Computed values

Calculations on Pt6SiGe (Cm, monoclinic) with PET-OMat-S (machine-learned potential) yield a unit-cell volume of 247.3 Å³, a number of formula units Z of 2 and a volume per atom of 15.46 Å³.

Calculations on cubic CsPbBr3 (Pm-3m, cubic) with PET-OMAD-S (machine-learned potential) yield a volume of the unit cell of 202.6 Å³ and a number of formula units Z of 1.

Calculations on KHCl2 (P63/mmc) with rev-vdW-DF2 yield a unit cell volume (8 atoms) of 234.5 Å³.

Calculations on anorpiment (As2S3) with DFT-LDA yield a unit cell volume (Z = 4) of 444.3 Å³ and a volume per atom of 22.22 Å³.

With GGA-PBEsol, we obtain for TaNbTi4Mo2 (P-4m2) a volume of the conventional unit cell of 129.5 Å³ and a number of atoms in the cell of 8.

With r²SCAN, we obtain for Ce2AuP2O (P-1, triclinic) a conventional cell volume of 245.6 Å³ and a number of formula units Z of 2.

With DFT-LDA, we obtain for Ge2H12B2N2 (P21/c, monoclinic) a volume of the conventional unit cell of 309.5 Å³ and a number of atoms in the cell of 36.

With GGA-PBEsol, we obtain for rock-salt SnSe (Fm-3m) a cell volume (8 atoms) of 210.8 Å³ and a volume per atom of 26.35 Å³.

Calculations on Pt2Pd5 (C2/m, monoclinic) with SevenNet-l3i5 (machine-learned potential) yield a unit cell volume (Z = 2) of 216.6 Å³.

Calculations on Mn3C2 (Pnma, orthorhombic) with r²SCAN yield a volume of the unit cell (20 atoms) of 183.2 Å³.

Calculations on Nb4Cu3 (P6/mmm, hexagonal) with SCAN+rVV10 (remark: doubtful: the cell isn't fully relaxed) yield a unit cell volume (7 atoms) of 104.4 Å³.

Calculations on Sr2NiRhCu6 (R-3, rhombohedral) with r²SCAN yield a volume of the unit cell (hexagonal axes) of 528.6 Å³ and a number of formula units Z of 3.

With r²SCAN, we obtain for MnPd3Ge2 (Pnma, orthorhombic) a conventional cell volume (24 atoms) of 361.2 Å³ and a volume per atom of 15.05 Å³.

Calculations on TaNbAsP (Pmm2, orthorhombic) with GGA-PBEsol yield a cell volume V of 130.3 Å³, a number of formula units Z of 2 and a volume per atom of 16.29 Å³.

With GGA-PBEsol, we obtain for CoNiSi2 (Pmn21, orthorhombic) a unit cell volume of 92.70 Å³ and a number of formula units Z of 2.

Calculations on Ge5Si9 (R3m, rhombohedral) with MACE-MPA-0 (machine-learned potential) yield a cell volume V (hexagonal axes) of 897.3 Å³, a number of atoms in the cell of 42 and a volume per atom of 21.36 Å³.

With r2SCAN+rVV10, we obtain for U2O3Cl4 (C2/m) a cell volume V of 805.7 Å³ and a number of atoms in the cell of 36.

Calculations on KRh2S2 (I4/mmm, tetragonal) with GGA-PBE yield a cell volume V of 202.9 Å³ and a number of formula units Z of 2.

With SG4, we obtain for CuAgZnZrSe4 (C2) a unit cell volume (16 atoms) of 381.8 Å³.

With r²SCAN, we obtain for Li5Ca9(BO3)7F2 (P1, triclinic) a unit cell volume (44 atoms) of 508.2 Å³.

With BEEF-vdW, we obtain for Sb4S2SeTe3 (Imm2) a volume of the conventional unit cell (20 atoms) of 610.0 Å³.

Calculations on Ba2Cu3F10 (C2/m, monoclinic) with r²SCAN yield a conventional cell volume (Z = 4) of 814.2 Å³.

Calculations on H4NF (P63mc) with DFT-LDA yield a conventional cell volume of 114.9 Å³ and a number of formula units Z of 2.

With r²SCAN, we obtain for SrRh2Ga5 (Immm, orthorhombic) a unit cell volume of 296.2 Å³, a number of formula units Z of 2 and a volume per atom of 18.51 Å³.